First-principles data

We ran r²SCAN+U+rVV10 shifted to the HSE06 gap on CdFe2I2Br6 in P-3 and found that its refractive index at long wavelengths is 2.09, its electronic permittivity is 4.36, its refractive index at 589 nm is 3.10, its birefringence at long wavelengths is 0.245, its birefringence at 589 nm is 1.932 and its onset of direct absorption at 1 per μm is 2.01 eV.

When ordered ZrSe1.5S0.5 in Pmn21, No. 31 is calculated with r²SCAN+rVV10 shifted to the HSE06 gap, the refractive index at long wavelengths is 3.12, the electronic permittivity is 9.75, the refractive index at 589 nm is 4.13, the birefringence at long wavelengths is 0.583, the birefringence at 589 nm is 1.160 and the onset of direct absorption at 1 per μm is 1.82 eV.

When CaCo2O4 in I41/a is calculated with r²SCAN+U shifted to the HSE06 gap, the refractive index at long wavelengths is 2.34, the electronic permittivity is 5.50, the refractive index at 589 nm is 2.51, the birefringence at long wavelengths is 0.385, the birefringence at 589 nm is 0.492 and the Abbe number is 9.8.

We ran r²SCAN shifted to the HSE06 gap on LiCmMo2O8 in I-4, No. 82 and found that its refractive index at long wavelengths is 2.12, its electronic permittivity is 4.49, its refractive index at 589 nm is 2.17, its birefringence at long wavelengths is 0.067, its birefringence at 589 nm is 0.074 and its Abbe number is 29.

We ran r²SCAN+rVV10 shifted to the HSE06 gap on CaPbI4 in C2/m, No. 12 and found that its refractive index at long wavelengths is 2.21, its electronic permittivity is 4.90, its refractive index at 589 nm is 2.34, its birefringence at long wavelengths is 0.057, its birefringence at 589 nm is 0.071 and its Abbe number is 13.

We ran r²SCAN+U shifted to the HSE06 gap on Rb3Ce(PO4)2 in P-3m1, No. 164 and found that its refractive index at long wavelengths is 1.58, its electronic permittivity is 2.51, its refractive index at 589 nm is 1.59, its birefringence at long wavelengths is 0.004, its birefringence at 589 nm is 0.004 and its Abbe number is 77.

When HfP2S8 in P-4n2 is calculated with r²SCAN+rVV10 shifted to the HSE06 gap, the refractive index at long wavelengths is 2.31, the electronic permittivity is 5.33, the refractive index at 589 nm is 2.44, the birefringence at long wavelengths is 0.119, the birefringence at 589 nm is 0.150 and the onset of direct absorption at 1 per μm is 2.94 eV.

When CsSrVBr6 in P312 is calculated with r²SCAN+U+rVV10 shifted to the HSE06 gap, the refractive index at long wavelengths is 1.72, the electronic permittivity is 2.95, the refractive index at 589 nm is 1.76, the birefringence at long wavelengths is 0.015, the birefringence at 589 nm is 0.018 and the Abbe number is 19.

We ran r²SCAN+U shifted to the HSE06 gap on perovskite SmTiO3 and found that its refractive index at long wavelengths is 2.24, its electronic permittivity is 5.00, its refractive index at 589 nm is 2.46, its birefringence at long wavelengths is 0.075, its birefringence at 589 nm is 0.200 and its onset of direct absorption at 1 per μm is 2.33 eV.

When C5H8IN3 in P21/c is calculated with r²SCAN+rVV10 shifted to the HSE06 gap, the refractive index at long wavelengths is 1.88, the electronic permittivity is 3.53, the refractive index at 589 nm is 2.00, the birefringence at long wavelengths is 0.199, the birefringence at 589 nm is 0.258 and the Abbe number is 6.8.

When Tb2CuGe4O12 in P-1 is calculated with r²SCAN shifted to the HSE06 gap, the refractive index at long wavelengths is 1.74, the electronic permittivity is 3.03, the refractive index at 589 nm is 1.76, the birefringence at long wavelengths is 0.066, the birefringence at 589 nm is 0.071 and the Abbe number is 56.

We ran r²SCAN+rVV10 shifted to the HSE06 gap on C11H14N2O4 in P21 and found that its refractive index at long wavelengths is 1.81, its electronic permittivity is 3.28, its refractive index at 589 nm is 1.91, its birefringence at long wavelengths is 0.432, its birefringence at 589 nm is 0.536 and its Abbe number is 6.9.

We ran r²SCAN+rVV10 shifted to the HSE06 gap on In5S4 in Pa-3 and found that its refractive index at long wavelengths is 4.05, its electronic permittivity is 16.4, its refractive index at 589 nm is 2.81, its onset of direct absorption at 1 per μm is 0.67 eV, its theoretical onset above band gap is 0.07 eV and its onset of direct absorption at 10 per μm is 0.73 eV.

When Ag8SeCl6 in R-3, No. 148 is calculated with r²SCAN shifted to the HSE06 gap, the refractive index at long wavelengths is 2.29, the electronic permittivity is 5.22, the refractive index at 589 nm is 2.45, the birefringence at long wavelengths is 0.014, the birefringence at 589 nm is 0.096 and the onset of direct absorption at 1 per μm is 1.73 eV.

When Ra2BiTaO6 in R-3 is calculated with r²SCAN shifted to the HSE06 gap, the refractive index at long wavelengths is 2.20, the electronic permittivity is 4.84, the refractive index at 589 nm is 2.27, the birefringence at long wavelengths is 0.003, the birefringence at 589 nm is 0.002 and the Abbe number is 23.

We ran r²SCAN shifted to the HSE06 gap on Ba2Cu(PO4)2 in C2/m, No. 12 and found that its refractive index at long wavelengths is 1.63, its electronic permittivity is 2.67, its refractive index at 589 nm is 1.65, its birefringence at long wavelengths is 0.069, its birefringence at 589 nm is 0.085 and its Abbe number is 44.